First-principles data

crystal & symmetry & functional & result \\
\hline
trigonal Ir$_{3}$Ni$_{2}$Cu & P3m1, No. 156 & MACE-MPA-0 (machine-learned potential) & volume of the conventional unit cell (6 atoms) 78.66 Å³ \\
orthorhombic ordered K$_{0.75}$Rb$_{0.25}$F & Cmmm, No. 65 & PET-MAD-S 1.6+D3(BJ) (machine-learned potential) & volume of the conventional unit cell 309.4 Å³; number of atoms in the cell 16 \\
tetragonal rubidium tetrachlorozincate & I4/mmm, No. 139 & HSE06 & volume of the conventional unit cell 407.3 Å³; number of formula units Z 2 \\
cubic trifluorosulfonium tetrafluoroborate & P23, No. 195 & HSE06+D3 & volume of the conventional unit cell (36 atoms) 577.4 Å³ \\
AgCd2GaTe4 & Pm & vdW-DF2 & volume of the conventional unit cell 301.7 Å³; number of atoms in the cell 8; volume per atom 37.72 Å³ \\
orthorhombic BaSrZn$_{4}$ & Imm2, No. 44 & r2SCAN & volume of the conventional unit cell 295.7 Å³; number of formula units Z 2; volume per atom 24.64 Å³ \\
orthorhombic CaZr$_{2}$O$_{2}$N$_{2}$ & Cmc2$_{1}$, No. 36 & rev-vdW-DF2 & volume of the conventional unit cell (Z = 4) 358.1 Å³ \\
B4 magnesia & - & MACE-MPA-0+D3(BJ) (machine-learned potential) & volume of the conventional unit cell (Z = 2) 47.19 Å³; volume per atom 11.80 Å³ \\
orthorhombic Cd$_{2}$SeS & Pmn2$_{1}$, No. 31 & PBE & volume of the conventional unit cell 223.1 Å³; number of formula units Z 2 \\
sphalerite-type cadmium telluride & - & r2SCAN & volume of the conventional unit cell 280.2 Å³; number of formula units Z 4; volume per atom 35.02 Å³ \\
tetragonal Fr$_{4}$HfTe$_{4}$ & I$\bar{4}$2m, No. 121 & r²SCAN+rVV10 & volume of the conventional unit cell 935.3 Å³; number of formula units Z 2 \\
trigonal Gd$_{2}$BrCl$_{3}$ & P3m1, No. 156 & r2SCAN & volume of the conventional unit cell 170.6 Å³; number of formula units Z 1 \\